Calculated properties

We ran r2SCAN+rVV10 on SrRuP [P4/nmm, tetragonal] and found that its wavelength at the reflectance minimum is 470 nm and its reflectivity at the bottom of the spectral dip is 28 %.
We ran r2SCAN+rVV10 on AuHg₃Br [R3̄m, rhombohedral] and found that its wavelength at the reflectance minimum is 610 nm and its reflectivity at the bottom of the spectral dip is 36 %.
We ran DFT-r2SCAN on BiMgTeO6 [P-31c] and found that its wavelength at the reflectance minimum is 390 nm and its reflectivity at the bottom of the spectral dip is 7 %.
We ran DFT-r2SCAN on NbRh5Ge [P4/mmm] and found that its wavelength at the reflectance minimum is 630 nm and its reflectivity at the bottom of the spectral dip is 52 %.
When Li₄AuTl₃ [P4/mmm, tetragonal] is calculated with DFT-r2SCAN, the wavelength at the reflectance minimum is 580 nm and the reflectivity at the bottom of the spectral dip is 78 %.
We ran DFT-r2SCAN on Ni₄AuN [C2/c, monoclinic] and found that its wavelength at the reflectance minimum is 390 nm and its reflectivity at the bottom of the spectral dip is 46 %.
We ran DFT-r2SCAN on BaRhSn₂ [Cmcm, orthorhombic] and found that its wavelength at the reflectance minimum is 610 nm and its reflectivity at the bottom of the spectral dip is 36 %.
We ran DFT-r2SCAN on Eu₂IrGa₃ [P6₃/mmc, hexagonal] and found that its wavelength at the reflectance minimum is 410 nm and its reflectivity at the bottom of the spectral dip is 43 %.
We ran DFT-r2SCAN on ordered SrIn₀.₈Ga₀.₂ [P4/mmm, tetragonal] and found that its wavelength at the reflectance minimum is 550 nm and its reflectivity at the bottom of the spectral dip is 51 %.
When Ba₂PdAg₃Sn₄ [P4̄m2, tetragonal] is calculated with DFT-r2SCAN, the wavelength at the reflectance minimum is 510 nm and the reflectivity at the bottom of the spectral dip is 36 %.
We ran DFT-r2SCAN on ordered La₃NSe₁.₅S₀.₅ [C2/m, monoclinic] and found that its wavelength at the reflectance minimum is 590 nm and its reflectivity at the bottom of the spectral dip is 8 %.
When La₂Rh₄CuGa₃ [P4̄m2, tetragonal] is calculated with DFT-r2SCAN, the wavelength at the reflectance minimum is 440 nm and the reflectivity at the bottom of the spectral dip is 50 %.